Computed values

hybrid DFT (HSE06) predicts that Sr3Ac2Ge4 in P2_1/c has a theoretical band gap of 0.7 eV.